| Crystal | Symmetry | Case | Method | Remark | Result |
|---|---|---|---|---|---|
| Pt5Cu2Ga | Pbam | - | DFT (r2SCAN) | - | unscreened free-electron (Drude) plasma energy 4.14 eV; unscreened plasma energy (minimum over polarisation directions) 3.42 eV; lowest plasmon energy 21.50 eV; plasmonic FOM (−Re ε/Im ε) at 633 nm 0.62; solar absorptance α_s (opaque) 30 %; luminous transmittance T_lum for a 10 nm thin film 22 % |
| ZrRhBi | F-43m | - | DFT (r2SCAN) | - | theoretical band gap E_g 1.1 eV |
| Sr4AsSe2Cl | I4/mmm | - | r2SCAN+rVV10 | - | heat of formation -2.2 eV per atom |
| Mn2Ir | Cmcm | - | DFT (r2SCAN) | - | d(log moment)/d(log volume) 0.81; hydrostatic bulk modulus 157 GPa |
| LiTiOF3 | P21 | - | r2SCANh | - | heat of formation -3.5 eV per atom |
| NaPO3NH3 | P63 | Na vacancy, in equilibrium with the phases into which the crystal would decompose | r2SCAN with HSE06 band edges | further charges may be stable | formation energy in the 0 charge state with the Fermi level at the valence band maximum 2.55 eV; formation energy in the -1 charge state with the Fermi level at the valence band maximum 4.40 eV |
| Li2CrO2F | P-3m1 | - | r2SCAN+U | - | E_above_hull 2 meV atom⁻¹; theoretical density 3.80 g/cm³ |
| Y9Al3N2 | P-3m1 | - | DFT (r2SCAN) | - | N(E) within ~0.4 eV of E_F 0.676 states/eV per atom |